DFT results

[r2SCAN+rVV10] monoclinic InAs2Se6 in C2/c, #15: E_above_hull = 109 meV per atom, atomisation energy per atom = 2.93 eV per atom, ρ_calc = 4.45 g cm⁻³
[DFT-r2SCAN] TiCuGe in Pnma: intrinsic resistivity at 300 K = 57.0 μΩ cm
[DFT-r2SCAN] tetragonal Ni2IrPd in P4/mmm, #123: worst-axis ρ_0λ = 40.4 ×10⁻¹⁶ Ω m²
[DFT-r2SCAN] InAlN2 in P-4m2: ρ_calc = 5.51 g cm⁻³, decomposition energy ΔE_d (compound minus competing phases) = 81 meV per atom, atomisation energy per atom = 4.68 eV per atom
[PBE0] Rb2In2(Te4O10)(TeO3)2 in P-1: calculated E_g^dir = 5.21 eV
[r2SCAN+U] alpha-LiFe5O8: net spin moment = 0.36 μ_B/atom; vs experimental value: saturation moment per atom 0.34 μB (absolute saturation, 0 K)
[MACE-MPA-0+D3(BJ) (machine-learned potential)] monoclinic WMoSSe3 in P2_1/m, #11: Hill shear modulus = 36.13 GPa, E_Hill = 89.72 GPa, VRH Poisson's ratio = 0.242
[CHGNet 0.3.0 (machine-learned potential)] rhombohedral TiNbMo2O6 in R3, #146 (remark: doubtful: it relaxed to a cell whose proportions differ from the given one's by over 8%): lowest zone-centre optic mode frequency (negative when imaginary) = 111.2 cm⁻¹
[DFT-r2SCAN] In3Ga4Sn2 in P-1: elastic constant C45 = 3.0 GPa, elastic constant C46 = -1.2 GPa, elastic constant C56 = -4.0 GPa
[r2SCAN+U] triclinic Fe6OF11 in P1, #1: E_above_hull = 23 meV per atom, ρ_calc = 4.30 g cm⁻³
[r2SCAN+U] monoclinic SrNi2O4 in P2_1/m, #11: d ln M/d ln V = 0.85, bulk modulus (K) = 129 GPa
[DFT-r2SCAN] trigonal LiPdCd in P3m1, #156: magnitude of the Pd quadrupole coupling constant = 126 MHz, highest ν_NQR(Pd) = 37.8 MHz, main component V_zz of the EFG tensor at Cd = 1.35 ×10²¹ V/m², η of the EFG at Cd = 0.00
[DFT-r2SCAN] L12 Ti3Al: σ_abs/V for a small spherical nanoparticle in water at λ = 400–700 nm = 14 μm²/μm³, σ_abs/V for a small spherical nanoparticle in water at λ = 700–1350 nm = 4.7 μm²/μm³
[DFT-r2SCAN] orthorhombic Hf3NbC4 in Cmmm, #65 (remark: metallic, and in good metals electrons carry most of the heat): electronic thermal conductivity κ_e at 300 K estimated using the Wiedemann-Franz law = 44 W/(m K), bulk modulus divided by modulus of rigidity = 1.27, longitudinal elastic wave velocity (v_l) = 6.84 km s⁻¹, transverse sound velocity = 4.24 km s⁻¹, average sound velocity = 4.68 km s⁻¹, Debye characteristic temperature = 606 K, lower limit of lattice thermal conductivity = 1.6 W/(m K)
[DFT-r2SCAN] BaLa2Co in P-3m1: modulus of elasticity in shear = 8.4 GPa, Young's modulus of elasticity = 22.2 GPa, transverse contraction ratio = 0.33, ρ_calc = 5.31 g cm⁻³, bulk modulus (K) = 20.3 GPa, universal anisotropy index A^U = 2.5
[r2SCAN+rVV10] CsK2As in Fm-3m: splitting of the top two valence bands = 0.00 eV